[DFT-r2SCAN] BaAgIn2Sn in #44: resistivity times mean free path along worst axis = 39.3 ×10⁻¹⁶ Ω m²
[DFT-r2SCAN] Pd6Ag5Au in #12: resistivity times mean free path along worst axis = 14.5 ×10⁻¹⁶ Ω m²
[DFT-r2SCAN] YCoIrSi2 in #119: resistivity times mean free path along worst axis = 20.4 ×10⁻¹⁶ Ω m²
[DFT-r2SCAN] Sc4NbRu5 in P4/mmm: resistivity times mean free path along worst axis = 14.4 ×10⁻¹⁶ Ω m²
[DFT-r2SCAN] Au3SiBi in #31: resistivity times mean free path along worst axis = 34.0 ×10⁻¹⁶ Ω m²
[DFT-r2SCAN] Zn2Ga12Al5 in #12: resistivity times mean free path along worst axis = 11.0 ×10⁻¹⁶ Ω m²
[r²SCAN+rVV10] ZrSiTe in #129: resistivity times mean free path along worst axis = 128 ×10⁻¹⁶ Ω m²
[DFT-r2SCAN] SrGe3 in #139: resistivity times mean free path along worst axis = 42.8 ×10⁻¹⁶ Ω m²